- Sc₄AuC₂As (space group P6̄m2, #187): DFT-r2SCAN states at the Fermi level 0.56 per eV per atom
- LaNiAsN (space group P4/nmm): DFT-r2SCAN states at the Fermi level 0.33 per eV per atom